Simulation summary

compound  space group  system  theory  result
monoclinic ordered Sc2S2Te0.5Se0.5  #12  -  DFT-r2SCAN  wavenumber of the lowest-lying optical phonon at the Brillouin zone centre (negative if imaginary) 30.04 cm^-1
orthorhombic O4SrW (110)  #36  slab thickness = 3.7 Å  PET-MAD-S 1.6 (machine-learned potential)  surface energy per unit area 0.46 J/m^2
orthorhombic AlLaN2  #19  -  DFT-r2SCAN  heat of formation -1.52 eV/atom
tetragonal ordered Ga0.5Al0.5Sb (001)  #115  a half-occupied layer of Ga termination above Sb, from the bulk band edges  r2SCAN+rVV10  conduction band minimum below the vacuum level 3.93 eV
Ba4Te3Br2  C2/m  -  DFT-HSE06  calculated electronic band gap 2.87 eV
Im-3m niobium(110) grown on R-3c calcium carbonate (0001)  -  -  r2SCAN+rVV10  shortest nearest-neighbour distance across the interface 2.10 Å; interfacial dipole shift 3.18 eV
hexagonal Al3LaPd2  #191  -  DFT-r2SCAN  median phonon energy weighted by contribution to the resistivity at 77 K 12 meV
monoclinic AsGePZn  #9  -  HSE06 with spin–orbit coupling  intrinsic Seebeck coefficient at 900 K -232 uV/K
orthorhombic Fe5GaPt6  #71  -  DFT-r2SCAN  ⟨V_Bader⟩(Fe) 10.1 Å3; ⟨V_Bader⟩(Pt) 17.9 Å3; ⟨V_Bader⟩(Ga) 10.4 Å3
cubic Ba2GaO6Sb  #225  -  mTASK  electron band mass 0.20 mₑ
FeICl5  C2/c  -  DFT-HSE06  calculated minimum direct band gap 1.53 eV; calculated E_g^SOC 0.84 eV
hexagonal CuLuSn  #186  -  DFT-r2SCAN  average volume per atom 20.4 Å³ per atom
I4/mmm In(101) on Pm-3m PaIr3(111)  -  -  r2SCAN+rVV10  W_sep 2.75 J/m^2; shortest nearest-neighbour distance across the interface 2.76 Å; junction contact potential -0.506 eV
tetragonal Ag6RaSe4  #139  -  DFT-r2SCAN  average Ag Bader charge 0.30 e; average Ra Bader charge 1.49 e; average Se Bader charge -0.82 e
rhombohedral AgF6Na2Pb  #146  -  DFT-r2SCAN  σ_abs/V for a small spherical nanoparticle in water at λ = 400–700 nm 1.5 μm²/μm³; σ_abs/V for a small spherical nanoparticle in water at λ = 700–1350 nm 19 μm²/μm³
Cd3O2S  Cc  -  DFT-r2SCAN  electron occupation of the 4d subshell per cadmium atom 9.9; DOS-weighted average of E − E_VBM over occupied Cd 4d states -7.00 eV; electron occupation of the 2p subshell per oxygen atom 5.3; DOS-weighted average of E − E_VBM over occupied O 2p states -2.14 eV; electron occupation of the 3p subshell per sulfur atom 5.2; DOS-weighted average of E − E_VBM over occupied S 3p states -1.74 eV
tetragonal ordered Hf0.5Zr0.5Ir3  #123  -  DFT-r2SCAN  wavelength at the reflectance minimum 530 nm; reflectivity at the dip wavelength 47 %
triclinic CuO9Se3Sr2  #2  -  DFT-r2SCAN  density of states effective mass for electrons 21 mₑ; effective conduction band density of states (300 K) 2.5e+21 per cm³; CB1–CB2 separation within the CBM spin channel 0.00 eV; effective hole mass 32 mₑ; valence band DOS mass 9.8 mₑ; effective density of states in the valence band at 300 K 7.7e+20 per cm³
triclinic AgC2O6Pd  #2  -  DFT-r2SCAN  principal EFG component V_zz at the Ag site -5.76 ×10²¹ V/m²; asymmetry parameter η of the Ag EFG tensor 0.34; principal EFG component V_zz at the C site 2.63 ×10²¹ V/m²; asymmetry parameter η of the C EFG tensor 0.26
monoclinic Pb2Se8Zr3  #12  -  r2SCAN+rVV10  energy above the ground-state hull 63 meV atom⁻¹; cohesive energy of the solid 4.75 eV/atom; D_calc 5.94 g cm⁻³; spin-orbit-corrected formation energy per atom -1.195 eV/atom
trigonal Ag2Ca3P4Zn2  #164  -  derived from r2SCAN and from the RPA on the volume (on r2SCAN's orbitals)  contraction due to the RPA correction -0.2 %
tetragonal ordered Hg0.2Cd0.8O (110)  #87  HgO termination above CdO and, on the other side, CdO termination above CdO and CdO  DFT-r2SCAN  mean E_surf 0.98 J/m^2; mean tensile surface stress averaged over in-plane directions 1.8 N/m
AcCuIrO5  P-1  -  DFT-r2SCAN  average spin moment m_s per Cu site including the moments it induces 0.73 μB
MgMn6Si6  P6/mmm  -  DFT-r2SCAN  heat of formation -0.25 eV/atom